compound & space group & system & theory & result \\
\hline
ZnSe (zinc(II) selenide) & #194 & - & DFT (r2SCAN) & density of states within about 0.2 eV of the Fermi level 0.075 states/eV per atom \\
Hf4Mn & I4/m & - & WC & density of states within about 0.2 eV of the Fermi level 0.964 states/eV per atom \\
MnAu5 & P-62m & +6.75% shear strain between [0001] and [1-100] & hybrid DFT (HSE06) & density of states within about 0.2 eV of the Fermi level 0.261 states/eV per atom; spin polarisation near the Fermi level -12.08 %; largest spin moment on one atom 4.609 μB; energy relative to the unstrained cell 5.124 meV/atom; shear stress 1.542 GPa \\
Nb$_{3}$Ti$_{2}$ & #166 & keeping the Ti$_{2}$W$_{3}$ lattice & DFT (r2SCAN) & density of states within about 0.2 eV of the Fermi level 1.326 states/eV per atom; Drude plasma energy (mean over directions) 5.442 eV; Drude plasma energy (in the basal plane) 5.618 eV; Drude plasma energy (along c) 5.072 eV; resistivity times mean free path, ρλ (mean over directions) 7.198 10⁻¹⁶ Ω m²; resistivity times mean free path, ρλ (in the basal plane) 6.751 10⁻¹⁶ Ω m² \\
AlCuNiMo & #216 & keeping the TiNiCuAl lattice & DFT-PBEsol & density of states within about 0.2 eV of the Fermi level 1.164 states/eV per atom; mean Fermi velocity 2.162 10⁵ m/s; spin polarisation near the Fermi level 24.34 %; largest spin moment on one atom 0.493 μB \\
Ga$_{2}$Ti(0 0 1) & #141 & slab thickness = 12.1 Å & OFR2 & density of states within about 0.2 eV of the Fermi level 0.414 states/eV per atom \\
Co$_{2}$MnTi & #123 & - & LDA (VWN) & density of states within about 0.2 eV of the Fermi level 0.662 states/eV per atom; mean Fermi velocity 2.724 10⁵ m/s; spin polarisation near the Fermi level -10.43 %; largest spin moment on one atom 2.870 μB \\
GaMo$_{2}$Ta & #123 & - & r2SCAN+rVV10 & density of states within about 0.2 eV of the Fermi level 0.665 states/eV per atom; mean Fermi velocity 3.755 10⁵ m/s \\